Simulation summary

At the r²SCAN+D4 level, 1T-titanium diselenide shows a unit-cell volume of 66.99 Å³, a number of atoms in the cell of 3 and a volume per atom of 22.33 Å³.
At the PBE level, face-centered cubic platinum shows a volume of the conventional unit cell (4 atoms) of 62.29 Å³ and a volume per atom of 15.57 Å³.
At the PBE level, InGaAl2N4 (space group Cm) shows a cell volume V of 194.9 Å³ and a number of formula units Z of 2.
At the rVV10 level, SnSiSSe3 (space group P3m1) shows a unit cell volume of 142.8 Å³, a number of formula units Z of 1 and a volume per atom of 23.80 Å³.
At the PBEsol level, Cd2SSe (space group P3m1) shows a cell volume V of 105.5 Å³ and a number of formula units Z of 1.
At the rev-vdW-DF2 level, WMoP2Br2 (space group P-6m2) shows a volume of the conventional unit cell of 111.8 Å³, a number of formula units Z of 1 and a volume per atom of 18.63 Å³.
At the PET-MAD-S 1.6 (machine-learned potential) level, vanadium disilicide (space group I4/mmm) shows a unit-cell volume (6 atoms) of 74.18 Å³.
According to PBEsol, Ta3TiNb10Pd2 (space group Pmmm) has a volume of the unit cell (Z = 1) of 271.4 Å³.
According to rev-vdW-DF2, Na3HO (space group R3c) has a volume of the conventional unit cell (hexagonal axes, Z = 6) of 479.4 Å³.
At the PET-OMat-S (machine-learned potential) level, Zr2CrB2 (space group P4/mbm) (remark: not the ground state) shows a cell volume of 131.2 Å³ and a number of formula units Z of 2.
At the r²SCAN+D4 level, SiH3(NH2) (space group Cmc2_1) shows a volume of the conventional unit cell (28 atoms) of 294.0 Å³.
At the PET-MAD-S 1.6+D3(BJ) (machine-learned potential) level, In4Se3S (space group C2/m) shows a unit cell volume (32 atoms) of 918.3 Å³ and a volume per atom of 28.70 Å³.
At the SevenNet-l3i5 (machine-learned potential) level, Pb2FeNbO6 (space group P4/mmm) shows a volume of the unit cell of 133.2 Å³ and a number of formula units Z of 1.
At the LDA level, CuIrS2 (space group P2_1/m) shows a conventional cell volume of 140.0 Å³, a number of atoms in the cell of 8 and a volume per atom of 17.50 Å³.
At the LDA level, Cd5SSe3Te (space group R3m) shows a unit cell volume (hexagonal axes) of 669.8 Å³ and a number of formula units Z of 3.
At the r2SCAN level, WMoNi4 (space group Pmmm) shows a cell volume of 72.42 Å³ and a number of atoms in the cell of 6.
At the EAM (force field) level, Fe3Pt2Co3 (space group P-4m2) shows a cell volume of 94.85 Å³ and a number of atoms in the cell of 8.
According to r2SCAN, SrCd2As2 (space group P-3m1) has a unit cell volume of 129.5 Å³ and a number of atoms in the cell of 5.
At the r2SCAN level, Hf2ZrCo (space group P4/mmm) shows a volume of the conventional unit cell of 76.84 Å³ and a number of atoms in the cell of 4.
According to HSE06+D3, C15 ZrMo2 (space group Fd-3m) has a conventional cell volume of 415.0 Å³ and a number of atoms in the cell of 24.
According to r²SCAN+D3(BJ), InGaSe3 (space group P6_3/mmc) has a volume of the conventional unit cell of 245.3 Å³ and a number of formula units Z of 2.
According to PBEsol, Mg4AlSb (space group R-3m) has a unit-cell volume (hexagonal axes, Z = 3) of 450.2 Å³ and a volume per atom of 25.01 Å³.
At the HSE06 level, Cs2K2OIBr (space group I4mm) shows a cell volume (14 atoms) of 548.7 Å³.
At the r²SCAN+rVV10 level, HoAgS2 (space group P3m1) shows a unit-cell volume (Z = 1) of 90.72 Å³.